Simulation summary

Task: estimate the PBEsol result for LaLi<sub>2</sub>InO<sub>4</sub> in #164.
Answer: formation enthalpy -2.13 eV atom⁻¹

Task: estimate the r2SCAN result for Hf<sub>2</sub>Co<sub>12</sub>Si<sub>7</sub> in #174.
Answer: formation enthalpy -0.47 eV atom⁻¹

As measured, SnTe (Fm-3m) has a formation enthalpy of -60.67 kJ/mol, or -0.3144 eV/atom.
Q: What does LDA give for tin telluride in #36 (remark: doubtful: it includes the strain energy of another functional's geometry)?
A: The formation enthalpy is -0.21 eV atom⁻¹.

Task: estimate the r2SCAN result for Zr<sub>2</sub>CoGa<sub>2</sub> in #12.
Answer: formation enthalpy -0.55 eV atom⁻¹